Simulation summary

- monoclinic V<sub>2</sub>CoF<sub>9</sub> (space group C2, No. 5): HSE computed single-spin-channel band gap 3.77 eV